Calculated properties

| formula | space group | case | functional | remark | result |
|---|---|---|---|---|---|
| K2SrCdBi2 | Pmc21 | - | r2SCAN + spin-orbit coupling | - | E_g (r2SCAN+SOC) 0.00 eV |
| Fm-3m Ni(111) on P63/mmc Be(10-11) | - | - | r2SCAN+rVV10 | - | ideal work of separation 4.74 J/m^2; minimum interfacial distance 2.07 Å; Φ(Ni) − Φ(Be) -0.234 eV |
| Sr2(CN2)Cl2 | C2/m | Si dopant on a N site | r2SCAN with HSE06 band edges | further charges may be stable | (−/0) level relative to the valence band maximum 3.41 eV; (−/0) level's depth below the conduction band minimum 2.05 eV |
| Cu2AgAl2 | P4/mbm | - | r2SCAN meta-GGA | - | volume-normalized absorption cross section of a small nanosphere in water (400–700 nm) 9.0 μm²/μm³; volume-normalized absorption cross section of a small nanosphere in water (700–1350 nm) 3.2 μm²/μm³ |
| Rb2KCl3 | Immm | - | r2SCAN+rVV10 | - | size of the K NMR quadrupolar coupling C_Q 0.765 MHz; highest pure quadrupole resonance frequency of potassium 0.431 MHz |
| Pb3In2Cl8 | C2/m | - | r2SCAN shifted to the HSE06 gap + spin-orbit coupling | - | calculated absorption edge offset above E_g 0.06 eV; threshold energy for direct absorption of 10 per micrometer 3.21 eV; direct-transition absorption coefficient α(589 nm) 0.00 per μm; ideal solar cell efficiency η (thickness L = 0.5 μm, direct absorption) 11.6 % |
| Fm-3m Li2S(111) on Fm-3m Mg2Sn(111) | - | - | r2SCAN+rVV10 | - | ideal work of separation 0.431 J/m^2; minimum interfacial distance 2.78 Å; interface dipole Δ -1.29 eV |
| CdZn2Se3 | P3m1 | - | Stillinger-Weber (force field) | - | average volume per atom 24.3 Å3/atom |
| pentaniobium trisilicide (Nb5Si3) | I4/mcm | - | r2SCAN, from the Fermi surface | - | average plasma frequency 3.67 eV |
| KLaTeSe | R3m | - | HSE06 hybrid DFT | - | calculated minimum vertical gap between the valence and conduction bands 2.92 eV; calculated electronic band gap E_g with SOC included 2.12 eV; calculated minimum direct band gap with spin-orbit coupling 2.77 eV |
| Y6Co2Au | Immm | - | r2SCAN meta-GGA | - | magnetic transition temperature (MFA) 537 K; Weiss temperature 520 K |
| C11H20As2O3 | P1 | - | rVV10 | doubtful: the result may have an error that comes from the set-up or the analysis | mean first-shell distance ⟨R⟩ for the As site 1.926 Å |
| Sr3LaV3O12 | Cm | - | HSE06 hybrid DFT | - | calculated VBM–CBM gap 4.99 eV |
| NdMnSbO | P4/nmm | - | r2SCAN meta-GGA | - | rms vibrational amplitude of neodymium along a single axis at T = 0 K 0.034 Å; rms vibrational amplitude of manganese along a single axis at T = 0 K 0.048 Å; rms vibrational amplitude of antimony along a single axis at T = 0 K 0.039 Å; rms vibrational amplitude of oxygen along a single axis at T = 0 K 0.056 Å |
| 3C-SiC | F-43m | Be on Si's site | HSE06 hybrid DFT | further charges may be stable | E_ZPL (hole capture, initial charge -2) 1.28 eV; lattice reorganization energy λ (h⁺ capture, initial q = -2) 0.43 eV; mean phonon energy ħω for hole capture at q = -2 50 meV; lower limit of the Huang-Rhys parameter for hole capture at q = -2 8.6; classical NMP hole-capture barrier (initial charge state -2) 0.41 eV; emission peak energy for radiative hole capture in charge state -2 0.84 eV |
| 4H-SiC channel with an a-Si0.9Ba0.1O1.9 dielectric | - | - | r2SCAN meta-GGA | a learned potential made the glass | dielectric layer mass density 2.649 g cm⁻³; gate dielectric optical permittivity ε_opt 2.272 |